Computed values

crystal & symmetry & system & method & result \\
\hline
Ge3As2Sb & C2/m & +3% biaxial strain in the (001) plane, other dimensions held & r²SCAN+D3(BJ) & elastic strain energy 14.74 meV/atom; mean biaxial stress (tension positive) 3.066 GPa \\
PbInZn4Si2As8 & Amm2 & +2% [010] uniaxial strain, lateral dimensions fixed & SevenNet-l3i5 (machine-learned potential) & elastic strain energy 2.498 meV/atom; stress along the uniaxial loading direction (positive for tension) 1.614 GPa \\
GaPO4 & I-4 & +1.5% [110] uniaxial strain & DFT-LDA & elastic strain energy 0.253 meV/atom; stress along the uniaxial loading direction (positive for tension) 0.441 GPa \\
LiAgRh4 & Pmmm & applied [010]–[001] shear of +3.6% & MACE-MPA-0 (machine-learned potential) & elastic strain energy 4.205 meV/atom; shear stress σ_s 2.610 GPa \\